First-principles data

Within GGA-PBE, orthorhombic YBi2 (Cmce) (constrained to the LaBi2 lattice) is found to have a calculated band gap of 0.00 eV.

Within GGA-PBE, L12 Pt3Cu (Pm-3m) is found to have an energy of formation of -0.11 eV/atom.

trigonal Cu2Co9O11 (P-3m1) was studied in r2SCAN+U, where its density equals 6.18 g/cm³, its energy above competing phases equals 50 meV/atom and its states at Fermi level equals 0.26 per eV per atom.

Within r²SCAN, orthorhombic CsSnBr2F (Cmcm) is found to have a volume of 34.9 Å³/atom.

Mn2FeSi (Cmcm) was studied in r²SCAN, where its net moment equals 2.02 μB/atom.

Within rSCAN, sulvanite-type Cu3TaSe4 (P-43m) is found to have a hole mass (harmonic mean over directions) of 0.648 m_e.

monoclinic LiHf2N3 (C2/m) was studied in optB86b-vdW, where its density equals 9.92 g/cm³ and its energy above competing phases equals -35 meV/atom.

Within GGA-PBE, rutile-type ruthenium dioxide (remark: doubtful: it includes the strain energy of another functional's geometry) is found to have an energy of formation of -1.00 eV/atom. In experiments on RuO2 (P42/mnm), the formation enthalpy is -72.8 kcal/mol (298 K).

Within r2SCAN+rVV10 fit to orders, Monte Carlo, Li3FeSe2I2 (P-4m2) (transition: Néel) is found to have a Néel temperature by the fit to orders of 452 K.

orthorhombic MgZn2Se3 (Imm2) was studied in RPBE, where its calculated band gap equals 2.03 eV.

cubic NaScO2 (Fd-3m) (gap: G0W0) was studied in the Bethe-Salpeter equation (on r2SCAN's bands, from G0W0's gap), where its calculated photon energy of the first bright exciton (counted from G0W0's gap) equals 6.06 eV.

trigonal CaMg2As2 (P-3m1) was studied in GW (G₀W₀@PBE), where its calculated smallest direct gap equals 2.350 eV.

tetragonal RbBaFe4As4 (P4/mmm) was studied in r²SCAN, where its volume equals 22.2 Å³/atom.

tetragonal LiClF2 (I-42d) was studied in r2SCAN+rVV10, where its net moment equals 0.00 μB/atom.

Within r2SCAN+rVV10, tetragonal Na2PbCl4 (P4/mmm) is found to have a share of Pb s in the valence edge of 30 %.

YCoPH (P4/nmm) was studied in r²SCAN (remark: the magnetic order is undecided), where its net moment equals 0.14 μB/atom.

Within HSE, orthorhombic PdVO3 (Cmcm) is found to have a calculated least direct gap of 2.36 eV.

Within GGA-PBEsol, tetragonal RhPtAl2 (P4/mmm) is found to have a density of states within about 0.2 eV of the Fermi level of 0.403 states/eV per atom, a mean Fermi velocity of 6.117 10⁵ m/s, an elastic constant C11 of 216.3 GPa, an elastic constant C12 of 236.2 GPa, an elastic constant C13 of 158.8 GPa and an elastic constant C33 of 331.3 GPa.

Li2PdSi (F-43m) was studied in r²SCAN, where its shear modulus equals 46 GPa and its Young's modulus equals 117 GPa.

Within GGA-PBE, tetragonal BaTiO3 (P4mm) is found to have a lattice constant a of 3.991 Å, a lattice constant c of 4.219 Å, a density of 5.762 g/cm³ and a mean distance to the nearest neighbour of 2.090 Å. In the lab, it shows a = 3.995, c = 4.034 Å (tetragonal, phase stable 278-393 K) and a density of 6.02 g/cm³ (perovskite).

Within r²SCAN, IrAl4Ge (I4/mcm) is found to have an energy of formation of -0.31 eV/atom.

trigonal InGeP (P3m1) was studied in r²SCAN, where its density equals 4.86 g/cm³, its energy above competing phases equals 35 meV/atom and its cohesive energy equals 3.44 eV/atom.

rhombohedral Pb2(CN2)S (R-3m) was studied in r²SCAN, where its electronic permittivity equals 8.15.

Within r2SCAN+rVV10, LiWBr5 (C2/m) is found to have a density of 5.41 g/cm³, an energy above competing phases of 38 meV/atom and a cohesive energy of 3.34 eV/atom.

Within r²SCAN, tetragonal Na2HgSe2 (I4/mmm) is found to have a calculated smallest direct gap of 1.759 eV.

Si: the Si(001) surface with 1 Al, 2 O and 1 H added, structure 67bb99 was studied in PBEsol, where its energy from the start equals 0.23 eV.

Within r²SCAN, hexagonal CsMnAu4 (P-6m2) is found to have a density of 11.15 g/cm³, an energy above competing phases of 140 meV/atom, a cohesive energy of 3.11 eV/atom and a states at Fermi level of 0.31 per eV per atom.

orthorhombic germanium dichloride (GeCl2) (Pnma) was studied in rev-vdW-DF2, where its net moment equals 0.00 μB/atom.

cubic MgCu4Sn (F-43m) was studied in r²SCAN, where its volume equals 14.2 Å³/atom.

Within PET-OMAD-S (machine-learned potential), α-beryllium sulfate is found to have an elastic constant C44 of 42.19 GPa, a Poisson's ratio (Hill average) of 0.090, a longitudinal speed of sound in a polycrystal of 5.733 km/s, a transverse speed of sound in a polycrystal of 3.848 km/s and an elastic Debye temperature of 547.5 K.

Within the learned potential PET-MAD, at its own relaxed structure and not DFT's, hexagonal RbPtTl3 (P63/mmc) is found to have a volume, as a learned potential alone relaxes it of 30.51 Å³ per atom, a formation energy, as a learned potential alone relaxes it of -0.183 eV per atom and an energy above rivals, as a learned potential alone relaxes it of 39 meV per atom.

Within LDA (rigid bands), CN|Si3Ge1|CH3 at −2.5% strain with 22×10¹² electrons per cm² is found to have a Stark shift of the gap of -126 meV.